DFT results

Calculations on Cu3 Fe6 Ni2 Pd1 (P4/mmm) ((001) in-plane biaxial strain of -2.25%) with DFT-PBEsol yield an ε_zz (z normal to the (001) plane) of 2.608 %.